{"formula": "Pb2SnGeS6", "sg": "Amm2, No. 38", "xc": "PBEsol", "volume of the conventional unit cell [Å³]": 549.1, "number of formula units Z": 2}